Cu6AlGe (space group Pmm2) | vdW-DF-cx | cell volume V (Z = 1): 98.72 Å³
AgH (space group #186) | PBEsol+D3(BJ) | volume of the conventional unit cell: 41.32 Å³ | number of formula units Z: 2
InVO4 (space group Cmcm) | LDA | volume of the conventional unit cell: 313.9 Å³ | number of atoms in the cell: 24
Fe$_3$Ir (space group #194) | GGA-PBE | unit-cell volume (8 atoms): 96.56 Å³ | volume per atom: 12.07 Å³
Ag3PSe4 (space group Pmn21) | r2SCAN+rVV10 | cell volume: 380.0 Å³ | number of formula units Z: 2
KHI2 (space group I4/mcm) | GGA-PBEsol | volume of the unit cell: 537.6 Å³ | number of atoms in the cell: 16
h-MgO | MACE-MPA-0 (machine-learned potential) | conventional cell volume: 44.95 Å³ | number of formula units Z: 2
Mg$_6$TiO$_8$ (space group #225) | PBEsol+U | cell volume: 603.4 Å³ | number of atoms in the cell: 60
HfRhP (space group #62) | r²SCAN | unit-cell volume: 179.3 Å³ | number of formula units Z: 4
AlTaO$_4$ (space group #216) | GGA-PBEsol | cell volume: 571.4 Å³ | number of atoms in the cell: 24 | volume per atom: 23.81 Å³
MoSiC$_2$ (space group #186) | GGA-PBEsol | cell volume: 91.94 Å³ | number of formula units Z: 2
CaZnO$_2$ (space group #62) | rigid-ion Morse (force field) | conventional cell volume (16 atoms): 185.7 Å³ | volume per atom: 11.60 Å³
LaNi$_4$Ag (space group #216) | PET-OMat-S (machine-learned potential) | unit cell volume: 361.6 Å³ | number of formula units Z: 4
LiAgCuBr$_4$ (space group #74) | r2SCAN+rVV10 | volume of the unit cell (28 atoms): 673.1 Å³ | volume per atom: 24.04 Å³
KAgO (space group #139) | GGA-PBEsol | volume of the unit cell: 518.9 Å³ | number of atoms in the cell: 24
NaHf$_2$O$_3$(BO$_3$) (space group #14) | r²SCAN | unit-cell volume (40 atoms): 447.2 Å³ | volume per atom: 11.18 Å³
Fe3NiPt6 (space group P21/m) | r²SCAN | unit cell volume: 282.0 Å³ | number of formula units Z: 2
Mn$_3$Ni$_{12}$Cu (space group #123) | r²SCAN | unit cell volume (Z = 1): 176.6 Å³ | volume per atom: 11.04 Å³
TaAlC$_2$ (space group #123) | GGA-PBEsol | unit cell volume: 41.44 Å³ | number of formula units Z: 1
CaCoZn$_3$ (space group #221) | r²SCAN | unit cell volume: 94.10 Å³ | number of atoms in the cell: 5 | volume per atom: 18.82 Å³
Ba$_2$CdAs$_2$ (space group #72) | PET-OMat-S (machine-learned potential) | unit cell volume (20 atoms): 673.8 Å³
CuAu-ordered InGaSb$_2$ | GGA-PBEsol | cell volume V: 126.2 Å³ | number of atoms in the cell: 4 | volume per atom: 31.56 Å³
KF$_5$ (space group #139) | vdW-DF3-opt2 | volume of the unit cell (12 atoms): 175.0 Å³ | volume per atom: 14.58 Å³
Zr$_4$CN$_3$ (space group #12) | SevenNet-0 (machine-learned potential) | unit cell volume: 200.3 Å³ | number of formula units Z: 2
Ba$_2$B$_{10}$O$_{17}$ (space group #2) | rev-vdW-DF2 | conventional cell volume (58 atoms): 620.6 Å³
CaYCuCl$_6$ (space group #149) | r2SCAN+rVV10 | unit-cell volume: 226.8 Å³ | number of formula units Z: 1
ScMn$_3$Co$_8$Si$_4$ (space group #221) | r²SCAN | unit cell volume (Z = 1): 180.0 Å³ | volume per atom: 11.25 Å³
RbLiTe (space group #129) | PET-OMat-S (machine-learned potential) | unit cell volume: 197.8 Å³ | number of formula units Z: 2
Cd5CuO6 (space group P31m) | r²SCAN | conventional cell volume: 185.5 Å³ | number of formula units Z: 1
Ba$_4$Cd (space group #87) | PET-OMat-S (machine-learned potential) | unit cell volume (Z = 2): 534.8 Å³
InGaSe2Te2 (space group P1) | HSE | unit-cell volume (12 atoms): 362.8 Å³
Ni$_9$Ga$_2$Ge (space group #123) | r²SCAN | volume of the unit cell: 132.8 Å³ | number of formula units Z: 1